- tetragonal La8Bi5Sb (I-4, tetragonal): r²SCAN+rVV10 E_hull 17 meV atom⁻¹, energy of cohesion 4.69 eV per atom, N(EF) 0.82 per eV per atom, bare electronic specific heat coefficient γ 27.2 mJ/(mol K²), ρ 7.96 g/cm³, SOC-corrected formation energy -1.147 eV per atom
- LaCo2Sn2 (C2/m): r2SCAN E_hull 136 meV atom⁻¹, energy of cohesion 4.28 eV per atom, N(EF) 0.52 per eV per atom, bare electronic specific heat coefficient γ 6.10 mJ/(mol K²), ρ 7.78 g/cm³, SOC-corrected formation energy -0.301 eV per atom
- trigonal La2AsIBr (P3m1, trigonal): r²SCAN+rVV10 E_hull 1 meV atom⁻¹, energy of cohesion 4.82 eV per atom, N(EF) 0.35 per eV per atom, bare electronic specific heat coefficient γ 4.10 mJ/(mol K²), ρ 5.41 g/cm³, SOC-corrected formation energy -1.926 eV per atom
- orthorhombic YNiB2 (Amm2, orthorhombic), at 6 GPa: PBEsol+DMFT electronic heat capacity coefficient 7.104 mJ/(mol K²)
- cubic Sc12Co6Al (Im-3, cubic): PBEsol+DMFT at 600 K with a fixed double counting smaller of the magnetic-ion shares of the valence and conduction band edge states in DMFT, taken as 0 when no gap exists or a wide band sets it 0.00 %, electronic heat capacity coefficient by DMFT 46 mJ/(mol K²)
- monoclinic Mg3Au4Zn7 (C2/m, monoclinic): r2SCAN E_hull 24 meV atom⁻¹, energy of cohesion 2.38 eV per atom, N(EF) 0.23 per eV per atom, bare electronic specific heat coefficient γ 7.7 mJ/(mol K²), ρ 9.56 g/cm³, SOC-corrected formation energy -0.309 eV per atom
- tetragonal TaRhGa2 (P4/mmm, tetragonal): r2SCAN E_hull 104 meV atom⁻¹, energy of cohesion 5.21 eV per atom, N(EF) 0.32 per eV per atom, bare electronic specific heat coefficient γ 3.04 mJ/(mol K²), ρ 11.82 g/cm³, SOC-corrected formation energy -0.439 eV per atom
- Sr3Pd4Sn4 (Immm): r2SCAN E_hull 27 meV atom⁻¹, energy of cohesion 3.92 eV per atom, N(EF) 0.46 per eV per atom, bare electronic specific heat coefficient γ 11.9 mJ/(mol K²), ρ 6.78 g/cm³, SOC-corrected formation energy -0.751 eV per atom